DFT results

Compound  Symmetry  Case  Functional  Remark  Result
Ga2 O7 Si2  P21/c, no. 14  -  r²SCAN  -  lattice thermal conductivity along a at 300 K by the Boltzmann equation in r2SCAN 10.70 W/(m K); lattice thermal conductivity along b at 300 K by the Boltzmann equation in r2SCAN 10.48 W/(m K); lattice thermal conductivity along c at 300 K by the Boltzmann equation in r2SCAN 9.00 W/(m K); free path beyond which half of the heat is carried at 300 K by the Boltzmann equation in r2SCAN 76.8 nm; mean lattice thermal conductivity with one isotope of each element at 300 K by the Boltzmann equation in r2SCAN 10.27 W/(m K); share of the heat-carrying phonons' scattering that is by four-phonon collisions at 300 K by the Boltzmann equation in r2SCAN 6.0 %
Al1 Mg1 Pd4 Sc2  P4/mmm, no. 123  (001)-oriented surface, ScMg termination above 2 Pd  r²SCAN  -  work function 3.51 eV
H1 Mn1 O3 P1  P21/c, no. 14  -  r2SCAN+U  -  mean Bader charge (Mn) 1.61 e; mean Bader charge (H) -0.59 e; mean Bader charge (P) 3.67 e; mean Bader charge (O) -1.56 e
Ba2CuCr2F14  C2/c  -  r2SCAN+U  -  volume 14.3 Å³ per atom
Ge7 Si4 Sn1  P1, no. 1  +1.6% equibiaxial strain in (001)  HISS+SOC  -  calculated smallest direct gap 0.837 eV; energy relative to the unstrained cell 7.139 meV/atom; mean in-plane stress, positive in tension 3.106 GPa
ScPdPtIn  F-43m  -  r²SCAN  -  interband ε2 (3 eV) 7.9; interband ε2 (5 eV) 11
Na4In3RuO8  R-3m  -  r²SCAN  -  site moments (Ru) 0.68 μB
Ni0.64Zr0.2Ta0.16 glass  -  -  r²SCAN  a learned potential made the glass  density 10.063 g/cm³; formation energy -0.261 eV/atom